compound, symmetry, system, theory, result
H-neodymium borate, -, for T = 300 K, r²SCAN, median MFP of heat-carrying phonons 16 nm; v_median of heat-carrying phonons 2.9 km/s; median lifetime of heat-carrying phonons 4.7 ps
Mg3VO4, P2/c, -, r²SCAN+U, heat capacity per unit mass at constant volume and 298 K 0.793 J/(g K)
MgBeGeO₄, I4̄, -, r²SCAN, average partial charge on magnesium by Bader partitioning 1.76 e; average partial charge on beryllium by Bader partitioning 1.76 e; average partial charge on germanium by Bader partitioning 2.47 e; average partial charge on oxygen by Bader partitioning -1.50 e
W₂OF₈, P2/c, -, r²SCAN+U+rVV10, average Bader volume of W 10.0 Å3; average Bader volume of O 14.0 Å3; average Bader volume of F 14.5 Å3